DFT results

Crystal; Space group; Method; Result
Si2Sb2Te; P2/c; r²SCAN+rVV10; unit cell volume (80 atoms) 2195 Å³
WIrCoAl; P4mm; PBEsol; "cell volume V 52.19 Å³; number of atoms in the cell 4; volume per atom 13.05 Å³"
WMoSe4; Cmc21; r2SCAN; cell volume V (24 atoms) 575.3 Å³
(PHICl)(PHI2); P1; optB86b-vdW; conventional cell volume (8 atoms) 209.1 Å³
GaAl2P3; P3m1; PET-OMat-S (machine-learned potential); "volume of the unit cell 125.3 Å³; number of formula units Z 1"
PdCrSe3; P21/m; r²SCAN+rVV10; "unit cell volume 392.8 Å³; number of atoms in the cell 20"
defect chalcopyrite zinc gallium selenide; I-4; r2SCAN; "volume of the conventional unit cell (Z = 2) 338.9 Å³; volume per atom 24.21 Å³"
In4Al2AsPSb4; C2; SG4; unit cell volume (Z = 2) 713.1 Å³
InGaAsSb; P3m1; PBE; "unit cell volume 120.2 Å³; number of formula units Z 1"
MgNi2Al; P4/mmm; PBEsol; volume of the unit cell (4 atoms) 50.82 Å³
CaScCu2Ge2; P-3m1; PBEsol; unit cell volume (6 atoms) 107.0 Å³
TeSO; P-1; r2SCAN; "unit cell volume (Z = 8) 527.0 Å³; volume per atom 21.96 Å³"